Computed values

Q: What does DFT-r2SCAN give for the Mössbauer signal from 193Ir nuclei in double perovskite IrFeSr2O6 in C2/m?
A: The isomer shift (IS) at the Ir site relative to Ir metal is -0.06 mm/s.

Task: estimate the DFT-r2SCAN result for the Mössbauer signal from 193Ir nuclei in IrMnSrP2 in I-4m2.
Answer: isomer shift (IS) at the Ir site relative to Ir metal -0.15 mm/s